Calculated properties

Formula  Space group  System  Theory  Result
TiVAl  P63/mmc  -  r2SCAN  EFG tensor eigenvalue V_zz for Ti -0.90 ×10²¹ V/m²; η_Q(Ti) 0.00; modulus of the titanium nuclear quadrupole coupling e²Qq/h 5.38 MHz; position of the highest-frequency peak in the titanium NQR spectrum 1.15 MHz; EFG tensor eigenvalue V_zz for V 4.85 ×10²¹ V/m²; η_Q(V) 0.00
Mn₂GeBr₆  P3̄1m, no. 162  P3̄1m-ordered, unlike-pair fraction 33%  revM06  theoretical band gap 5.22 eV